First-principles data

compound  theory  remark  result
(Nb2O5)0.222(Ta2O5)0.044(TeO2)0.734 glass  r²SCAN+rVV10  a learned potential made the glass  harmonic vibrational heat capacity per unit mass at 500 K 0.462 J/g·K; harmonic vibrational heat capacity per unit mass at 600 K 0.478 J/g·K
(ZnO)0.802(Ga2O3)0.15(In2O3)0.048 glass  r²SCAN+rVV10  a learned potential made the glass  harmonic vibrational heat capacity per unit mass at 500 K 0.551 J/g·K; harmonic vibrational heat capacity per unit mass at 600 K 0.566 J/g·K
amorphous B66Al24Ba10 oxide  r²SCAN+rVV10  a learned potential made the glass  harmonic vibrational heat capacity per unit mass at 500 K 0.910 J/g·K; harmonic vibrational heat capacity per unit mass at 600 K 0.977 J/g·K
(B2O3)0.65(Na2O)0.35 glass  r²SCAN+rVV10  a learned potential made the glass  harmonic vibrational heat capacity per unit mass at 100 K 0.412 J/g·K; harmonic vibrational heat capacity per unit mass at 150 K 0.583 J/g·K; harmonic vibrational heat capacity per unit mass at 200 K 0.722 J/g·K; harmonic vibrational heat capacity per unit mass at 250 K 0.839 J/g·K; harmonic vibrational heat capacity per unit mass at 300 K 0.940 J/g·K; harmonic vibrational heat capacity per unit mass at 400 K 1.10 J/g·K
amorphous Hf54Ta25La21 oxide  r²SCAN+rVV10  a learned potential made the glass  harmonic vibrational heat capacity per unit mass at 500 K 0.332 J/g·K; harmonic vibrational heat capacity per unit mass at 600 K 0.343 J/g·K
glassy Co65Nb6B29  r2SCAN  a learned potential made the glass  harmonic vibrational heat capacity per unit mass at 500 K 0.493 J/g·K; harmonic vibrational heat capacity per unit mass at 600 K 0.503 J/g·K
amorphous Hf48Al40Zr12 oxide  r²SCAN+rVV10  a learned potential made the glass  harmonic vibrational heat capacity per unit mass at 100 K 0.134 J/g·K; harmonic vibrational heat capacity per unit mass at 150 K 0.212 J/g·K; harmonic vibrational heat capacity per unit mass at 200 K 0.277 J/g·K; harmonic vibrational heat capacity per unit mass at 250 K 0.328 J/g·K; harmonic vibrational heat capacity per unit mass at 300 K 0.366 J/g·K; harmonic vibrational heat capacity per unit mass at 400 K 0.416 J/g·K
Si0.87Sr0.13O0.462N0.939 glass  r²SCAN+rVV10  a learned potential made the glass  harmonic vibrational heat capacity per unit mass at 100 K 0.196 J/g·K; harmonic vibrational heat capacity per unit mass at 150 K 0.326 J/g·K; harmonic vibrational heat capacity per unit mass at 200 K 0.442 J/g·K; harmonic vibrational heat capacity per unit mass at 250 K 0.543 J/g·K; harmonic vibrational heat capacity per unit mass at 300 K 0.627 J/g·K; harmonic vibrational heat capacity per unit mass at 400 K 0.753 J/g·K